At the DFT (r2SCAN) level, VNi$_{2}$Si$_{3}$ (R3m) shows a ΔH$_{f}$ of -0.36 eV atom⁻¹.
According to hybrid DFT (HSE06), PbSnS2 (Pmc21) has a computed smallest direct band-gap energy E$_{g}$,dir of 1.58 eV, a computed band-gap energy (incl. SOC) of 0.81 eV and a computed direct band gap with SOC of 1.17 eV. In experiments on PbSnS2 (Pnma), the optical gap is 1.05 eV.
According to DFT (r2SCAN), CaRh6As4 (P-6m2) has a Ca RMS displacement per axis at 0 K of 0.050 angstrom, a Rh RMS displacement per axis at 0 K of 0.036 angstrom and an As RMS displacement per axis at 0 K of 0.037 angstrom.
At the r2SCAN+rVV10 level, La$_{3}$RuBi (P6$_{3}$/mmc) shows a distance between the nearest lanthanum and ruthenium atoms of 2.77 angstrom and a distance between the nearest lanthanum and bismuth atoms of 3.64 angstrom.
According to hybrid DFT (HSE06), CaGdSeS (P4mm) (remark: not the ground state) has a ΔH$_{f}$ of -2.11 eV atom⁻¹.
According to hybrid DFT (HSE06), D03 Fe$_{3}$Si has a DOS within ~0.4 eV of E$_{F}$ of 0.560 states/eV per atom, a degree of spin polarisation around E$_{F}$ of -59.04 % and a maximum local spin moment of 2.838 Bohr magnetons. Measurements on it find an ordered moment of 2.3 μB (DO3, for Fe, B site, neutron diffraction).
At the r2SCAN shifted to the HSE06 gap level, Cs$_{2}$KTl$_{3}$F$_{6}$ (C2/m) shows a principal refractive index at 589 nm (axis inclined 24° to c) of 1.76, a refractive index n at 36° from [100] (λ = 589 nm) of 1.78 and a refractive index for 589 nm light polarised parallel to the b-axis of 1.79.
At the r2SCAN+rVV10 level, C$_{2}$H$_{5}$KN$_{3}$O$_{4}$PS (P$\bar{1}$) shows a second-order elastic constant C$_{45}$ of 2.5 GPa, a second-order elastic constant C$_{46}$ of 0.6 GPa and a second-order elastic constant C$_{56}$ of -2.1 GPa.